DFT results

| crystal | symmetry | functional | result |
|---|---|---|---|
| Al2 Ga1 P3 | Cc, monoclinic | DFT-PBEsol | unit-cell volume 488.4 Å³; number of atoms in the cell 24 |
| ordered Mg0.75Zn0.25O | R-3m, rhombohedral | DFT-PBEsol | unit cell volume (hexagonal axes) 226.8 Å³; number of atoms in the cell 24 |
| Mg1 Se2 V1 | C2/m, monoclinic | DFT (LDA) | volume of the unit cell (Z = 2) 148.5 Å³ |
| Cd1 Cl2 | R-3m, rhombohedral | revPBE+D3(BJ) | cell volume V (hexagonal axes) 221.2 Å³; number of atoms in the cell 9; volume per atom 24.58 Å³ |